Simulation summary

With r²SCAN+U, we obtain for NiMgF4 (#65) an occupation n_3d per Ni atom of 8.1, an occupied Ni 3d band center relative to the valence band maximum of -1.52 eV, an occupation n_2p per F atom of 5.8 and an occupied F 2p band center relative to the valence band maximum of -3.06 eV.
Calculations on AlNaK2O3 (#67) (temp. 300 K) with DFT-r2SCAN yield a median phonon MFP for thermal transport of 10 nm, a median phonon group velocity (heat-carrying modes) of 3.0 km/s and a thermal-conductivity-weighted median phonon lifetime of 3.5 ps.
Calculations on the Mössbauer hyperfine parameters of 119Sn in SnNi9Ta2 (#123) with DFT-r2SCAN yield an isomeric shift of Sn referred to CaSnO3 or SnO2 of 1.31 mm/s, a ΔEQ(Sn) of -0.05 mm/s, a Vzz(Sn) of 0.59 ×10²¹ V/m² and an electric field gradient asymmetry η at the tin nucleus of 0.00.
With r²SCAN+U, we obtain for RaCr2P4O14 (#2) an E above hull of 0.0 meV/atom, a ρ_calc of 3.98 g/cm³ and a SOC-corrected formation energy of -2.651 eV/atom.
Calculations on PdLaSbO6 (#163) with DFT-r2SCAN yield a Vzz(La) of -12.6 ×10²¹ V/m², an electric field gradient asymmetry η at the lanthanum nucleus of 0.00, an abs(CQ) for La of 62.7 MHz, a highest-frequency La NQR line of 13.4 MHz, a Vzz(Sb) of 4.82 ×10²¹ V/m² and an electric field gradient asymmetry η at the antimony nucleus of 0.00.
Calculations on LaInAl (Immm) with DFT-r2SCAN yield a maximum ρλ over the transport axes of 31.6 ×10⁻¹⁶ Ω m².
Calculations on SnAuLa (#186) (ε_biax = +2% in the (0001) plane) with DFT-PBEsol yield a V/N of 25.7 A^3/atom.
With DFT-r2SCAN, we obtain for Ti5Si4 (#62) (temp. 300 K) (remark: metallic, and in good metals electrons carry most of the heat; the lattice part leaves out scattering by electrons, so may be too high) a lattice thermal conductivity along the a axis of 11 W/(m K), a lattice contribution to the b-axis thermal conductivity of 7.8 W/(m K) and a c-axis phonon thermal conductivity kph of 10 W/(m K).
Calculations on Ti3Cu4Si4 (Immm) with DFT-r2SCAN (remark: metallic, and in good metals electrons carry most of the heat) yield a K/G of 1.80, a longitudinal acoustic velocity of 6.88 km/s, a transverse acoustic velocity of 3.89 km/s, an average elastic wave velocity vm of 4.32 km/s, a θD of 540 K and a minimum lattice thermal conductivity of 1.4 W/(m K).
With DFT-r2SCAN, we obtain for Fe3Ge2 (#166) (uud spin arrangement) (remark: doubtful) an energy relative to the FM-initialized state of 293.6 meV per Fe atom.
Calculations on Ti6AlSb2 (P-62m) with DFT-r2SCAN yield a formation energy from the elements of -0.47 eV/atom.
With r²SCAN+SOC, we obtain for NiCo6La12 (#204) an orbital moment of Co for c-axis magnetisation of 0.041 μ_B and an orbital magnetic moment of cobalt with spins along the b axis of 0.043 μ_B.
With dielectric-dependent PBE0, we obtain for the La0.6Al0.4O1.09N0.27/GaN heterojunction (remark: a learned potential made the glass) a calculated Eg,ins of 4.430 eV.
With MACE-MPA-0 (machine-learned potential), we obtain for MgHg2S3 (Cc) (+3.6% uniaxial strain along [010], other dimensions held) a lowest Γ-point phonon frequency excluding acoustic modes (imaginary reported as negative) of 27.31 cm⁻¹.
Calculations on the Sn self-interstitial in SnZrF6 (#13) with r²SCAN+rVV10 with HSE06 band edges yield a N_unpaired (q = +4) of 0.00, a N_unpaired (q = +2) of 0.00, a N_unpaired (q = 0) of 0.00, a N_unpaired (q = -1) of 1 and a N_unpaired (q = -2) of 0.00.
With DFT-r2SCAN, we obtain for ZnPtHf(011) (#63) a surface energy γ of 1.79 J/m2.
With DFT-r2SCAN, we obtain for CaBe2(PO4)2 (P21/c) a first-neighbor distance r(P–O) of 1.51 Å, a first-neighbor distance r(Be–O) of 1.59 Å and a first-neighbor distance r(Ca–O) of 2.41 Å.
With r²SCAN+SOC, we obtain for AgMg2GaSe4 (I-42m) a SO split-off energy of 0.24 eV, a valence-band spin-splitting energy of 10 meV, a spin-splitting parameter α of the valence band of 0.23 eV Å and a CB spin splitting of 0.00 meV.
Calculations on Fe4NbHf (#216) with DFT-r2SCAN yield a maximum atomic magnetic moment μ_max of 2.45 μ_B, a Js of 1.04 T, a magnitude of the spin polarization at the Fermi level of 15 % and an energetic preference for ferromagnetism over the lowest-lying alternative ordering of 82 meV per magnetic atom.
Calculations on a ZrSe3(001) [P2_1/m]/Li3As(0001) [P6_3/mmc] junction with r²SCAN+rVV10 yield an ideal work of separation of 0.66 J/m2, a shortest interatomic distance across the interface of 2.56 Å and an interface dipole barrier of 2.14 eV.
Calculations on HfSc5P6 (#12) with DFT-r2SCAN yield an unscreened Drude plasma frequency ħω_p of 3.75 eV, a smallest principal value of unscreened ħω_p of 3.68 eV, a first (lowest) plasmon energy of 18.03 eV, a fraction of incident sunlight absorbed by an opaque specimen of 58 %, a T_lum (film thickness 10 nm) of 32 % and a width of the hyperbolic region of 0.00 eV.
Calculations on ReTlNaCl6 (#163) with r²SCAN+rVV10 yield a Re-site μ_spin magnitude (incl. SOC) of 1.77 μ_B.
With r²SCAN shifted to the HSE06 gap, we obtain for CaAsO2I (#11) a direct absorption onset at α = 1 μm⁻¹ of 4.35 eV, a calculated absorption onset energy minus bandgap of 0.46 eV, a direct absorption onset at α = 10 μm⁻¹ of 4.56 eV, an α at 589 nm (direct transitions only) of 0.00 per μm and a limiting efficiency of a 0.5-micrometre-thick solar cell based on the direct absorption spectrum of 0.0 %.
Calculations on K2CmF7 (#15) with r²SCAN shifted to the HSE06 gap yield a principal index of refraction at λ = 589 nm with vibration direction 51° from c of 1.07, a refractive index n at 15° from [100] (λ = 589 nm) of 1.11 and a refractive index for 589 nm light polarised parallel to the b-axis of 1.60.
With r²SCAN with HSE06 band edges, we obtain for antisite Sr on the Li sublattice in SrLi2GeS4 (#121) (in the growth limit that most favours this defect) a formation energy with the Fermi level at midgap of 1.21 eV.
Calculations on Pd12La4Ge (#229) with DFT-r2SCAN yield a Vzz(La) of -3.26 ×10²¹ V/m², an electric field gradient asymmetry η at the lanthanum nucleus of 0.00, an abs(CQ) for La of 16.2 MHz, a highest-frequency La NQR line of 3.48 MHz and a Vzz(Ge) of 0.00 ×10²¹ V/m².
With DFT-PBEsol, we obtain for LaAuAl5 (P4/mmm) a formation energy from the elements of -0.34 eV/atom.
Calculations on a C atom occupying an Al lattice site adjacent to a Ge atom occupying an Al lattice site in alpha-Al2O3 with PBE0 yield a binding energy for C_Al^+1 + Ge_Al^+1 → (C_Al–Ge_Al)^+2 (isolated defects minus complex) of 0.47 eV, a binding energy for C_Al^0 + Ge_Al^+1 → (C_Al–Ge_Al)^+1 (isolated defects minus complex) of 0.80 eV and a binding energy for C_Al^-1 + Ge_Al^+1 → (C_Al–Ge_Al)^0 (isolated defects minus complex) of 1.09 eV.
Calculations on Au2Li4Te3(01-14) (#164) with r²SCAN+D4 (remark: perhaps lowered by a distortion) yield a surface energy γ of 0.28 J/m2.
Calculations on YRhCuGe2 (I-4m2) with DFT-r2SCAN yield a reflectance at 450 nm of 39 %, a reflectance at 550 nm of 41 %, a reflectance at 633 nm of 44 % and a reflectance at 650 nm of 46 %.
Calculations on a N atom occupying a Te lattice site adjacent to a Zn vacancy in ZnTe with DFT-HSE06 (remark: N_Te–v_Zn can rearrange into a lower defect) yield a μ_spin(q = 0) of 1 μ_B, a μ_spin(q = -1) of 2 μ_B, a μ_spin(q = -2) of 1 μ_B and a μ_spin(q = -3) of 0 μ_B.
Calculations on Zn7CdSe8 (#216) with DFT-r2SCAN (remark: signs depend on the cell's orientation) yield a linear EO (Pockels) coefficient r41 of 2.66 pm/V.